compound  space group  system  functional  remark  result
PuHIBr  R3m, No. 160  -  r2SCAN+rVV10  -  largest local spin moment inside an integration sphere 4.38 μ_B
Ti4RhAu3  I4/mmm, No. 139  -  DFT (PBEsol)  without LO-TO splitting  highest phonon wavenumber at q = 0 (without LO–TO splitting) 278 1/cm
Sc4BS3  Cmmm  -  r2SCAN meta-GGA  -  volume-normalised absorption cross-section of a small spherical particle in water over 400–700 nm 21 μm²/μm³; volume-normalised absorption cross-section of a small spherical particle in water over 700–1350 nm 9.3 μm²/μm³
NbNiAs  Pnma  -  r2SCAN+rVV10  -  D_calc 8.96 g cm⁻³; energy relative to the most stable decomposition products -25 meV atom⁻¹; E_coh per atom 5.52 eV/atom; N(E_F) 0.15 per eV per atom
Pd2AuF6  C2/m, No. 12  -  r2SCAN+rVV10 shifted to the HSE06 gap  -  calculated blueshift of the absorption onset from the bandgap 0.07 eV; optical absorption edge at 10 μm⁻¹ (direct transitions only) 2.14 eV; coefficient of direct absorption for 589 nm light 5.3 per μm; theoretical maximum power conversion efficiency of a 0.5 μm thick solar cell from direct absorption 20.1 %
C_As at the TiN(001)/In0.5Ga0.5As(001) interface  -  incorporated dose: 1.44x10^14 at/cm2  r2SCAN meta-GGA  the Fermi level reaches a band edge; an idealized interface; this method failed its lab check on Si and Ge  Δφ_Bn, doped minus clean interface 0.64 eV
Ba2ZnSi2O7  P-421m, No. 113  -  r2SCAN+U  -  calculated band-gap energy 4.5 eV
C34H28CaN2O8P2  C2, No. 5  -  r2SCAN + spin-orbit coupling  -  valence-band spin-splitting energy 0.00 meV; conduction band spin-splitting energy 0.00 meV
ZrTeSeS  P21/m, No. 11  300 K  r2SCAN+rVV10  -  intragrain lattice thermal conductivity along a for a grain size of 100 nm 3.3 W/m-K; grain-interior phonon thermal conductivity parallel to b at 100 nm grain size 4.6 W/m-K; lattice thermal conductivity along the c axis within a single 100 nm grain 0.73 W/m-K
ScCuP2  P4/nmm  -  r2SCAN meta-GGA  -  avg. Bader vol. (Sc) 10.3 Å3; avg. Bader vol. (Cu) 11.3 Å3; avg. Bader vol. (P) 19.2 Å3
Sr3GaP3  Cmce  holes  HSE06 + spin-orbit coupling  -  Seebeck coefficient S at T = 900 K and doping concentration 1e+18 cm⁻³ 697 μV/K; Seebeck coefficient S at T = 900 K and doping concentration 1e+19 cm⁻³ 501 μV/K; Seebeck coefficient S at T = 900 K and doping concentration 1e+20 cm⁻³ 308 μV/K; Seebeck coefficient S at T = 900 K and doping concentration 1e+21 cm⁻³ 138 μV/K
SnGeSi2  I-42d, No. 122  -  HSE06 + spin-orbit coupling  -  intrinsic conductivity per unit relaxation time (σ/τ) at T = 600 K 0.00051 ×10¹⁸ per Ω m s; intrinsic conductivity per unit relaxation time (σ/τ) at T = 900 K 0.026 ×10¹⁸ per Ω m s
HgTl2Pb2  I4/mmm, No. 139  -  r2SCAN meta-GGA  -  enthalpy of formation 0.0 eV/atom
RbHg2TcBr8  P-1, No. 2  -  r2SCAN+rVV10 shifted to the HSE06 gap  -  calculated blueshift of the absorption onset from the bandgap 0.08 eV; optical absorption edge at 10 μm⁻¹ (direct transitions only) 1.66 eV; theoretical maximum power conversion efficiency of a 0.5 μm thick solar cell from direct absorption 26.8 %
SrBiS2F  P4/nmm, No. 129  (112) facet, terminated by SrS over Bi, from the bulk band edges  HSE06 hybrid DFT  -  VBM depth below vacuum 4.9 eV
hafnium silicon titanium zirconium oxide glass (Hf0.54Si0.24Ti0.11Zr0.11O2)  -  -  r2SCAN+rVV10  a learned potential made the glass; this method failed its lab check; its conductivities tend to be low  Allen-Feldman thermal conductivity at 600 K 0.905 W/m-K